Computed values

Calculations on Na2Ni3Se4 in Fmmm with r²SCAN yield a conduction-band effective mass of 0.59 m_e.
With r²SCAN, we obtain for RbHgPdF6 in C2 a ΔE_hull of 71 meV per atom, a cohesive energy of the solid of 3.05 eV per atom, a ρ of 4.86 g/cm3 and a formation energy with SOC of -1.868 eV per atom.